Simulation summary

Within r²SCAN+U, at 300 K with vibrations, Al₃VO₆ (aluminum vanadium oxide) in R3̄ is found to have a vibrationally corrected r²SCAN+U equilibrium volume at 300 K of 9.01 Å³/atom.